DFT results

With HSE06 hybrid DFT, we obtain for conduction-band electrons in orthorhombic yttrium tungstate a maximum PF/τ at 300 K of 7.6 ×10¹⁰ W/(m K² s) and a maximum PF/τ at 900 K of 9.9 ×10¹⁰ W/(m K² s).
With HSE06 hybrid DFT, we obtain for p-type conduction in half-Heusler TmNiSb a maximum PF/τ at 300 K of 9.0 ×10¹⁰ W/(m K² s), a maximum PF/τ at 600 K of 24 ×10¹⁰ W/(m K² s) and a maximum PF/τ at 900 K of 41 ×10¹⁰ W/(m K² s).